Simulation summary

At the DFT-r2SCAN level, Cu2BaGe (space group Pmmn, #59) shows a bulk modulus of 58 GPa.

At the DFT-r2SCAN level, Mo3Al (space group Fm-3m, #225) shows a bulk modulus of 228 GPa.